{"compound": "iron(II) tantalate", "space_group": "#136", "method": "r²SCAN", "unit cell volume (18 atoms) [Å³]": 208.4}
{"compound": "GaB4As3Sb2", "space_group": "#160", "method": "PET-OMat-S (machine-learned potential)", "unit cell volume (hexagonal axes, Z = 3) [Å³]": 538.5}
{"compound": "NaHSe2", "space_group": "#1", "method": "r²SCAN", "unit cell volume (12 atoms) [Å³]": 279.1, "volume per atom [Å³]": 23.26}
{"compound": "CsRb3Se2", "space_group": "#115", "method": "SevenNet-l3i5 (machine-learned potential)", "unit cell volume (6 atoms) [Å³]": 278.6, "volume per atom [Å³]": 46.43}
{"compound": "LiSr3TaO6", "space_group": "#167", "method": "revPBE", "unit cell volume (hexagonal axes, 66 atoms) [Å³]": 982.5, "volume per atom [Å³]": 14.89}
{"compound": "Zr2AgAs4", "space_group": "#115", "method": "PET-OMat-S (machine-learned potential)", "unit cell volume (7 atoms) [Å³]": 141.0}
{"compound": "Ba2TiReO6", "space_group": "Cmcm", "method": "r²SCAN+U", "unit cell volume [Å³]": 518.4, "number of atoms in the cell": 40}
{"compound": "cadmium oxide", "space_group": "#216", "method": "PBE+D3", "unit cell volume (8 atoms) [Å³]": 135.5}
{"compound": "SrCaPd2Sn4Si2", "space_group": "C2", "method": "HSE06", "unit cell volume [Å³]": 468.6, "number of atoms in the cell": 20}
{"compound": "IrNb3Mo2Te8", "space_group": "#1", "method": "r²SCAN+rVV10", "unit cell volume (14 atoms) [Å³]": 370.7, "volume per atom [Å³]": 26.48}
{"compound": "Sr2Mg2ZnHg3Si4", "space_group": "#1", "method": "r²SCAN", "remark": "doubtful", "unit cell volume [Å³]": 531.4, "number of formula units Z": 2, "volume per atom [Å³]": 22.14}
{"compound": "WVSe4", "space_group": "#35", "method": "rev-vdW-DF2", "unit cell volume [Å³]": 244.4, "number of formula units Z": 2}
{"compound": "NbCrN2", "space_group": "#156", "method": "PBEsol", "unit cell volume [Å³]": 45.56, "number of formula units Z": 1}
{"compound": "thallium molybdate", "space_group": "#227", "method": "r²SCAN", "unit cell volume (Z = 8) [Å³]": 1065}
{"compound": "In4NP2As", "space_group": "#25", "method": "PBEsol", "unit cell volume [Å³]": 184.7, "number of formula units Z": 1, "volume per atom [Å³]": 23.08}
{"compound": "Zr2TiN", "space_group": "#71", "method": "r²SCAN", "unit cell volume (Z = 2) [Å³]": 135.4}